tetragonal Mn2NiGa
functional: r²SCAN
CIE L*: 76
a* (CIELAB colour): 3
b*: -2
C* value in CIELAB color space: 3

indium monotelluride (Fm-3m, cubic)
functional: r2SCAN+rVV10
CIE L*: 73
a* (CIELAB colour): -10
b*: -14
C* value in CIELAB color space: 17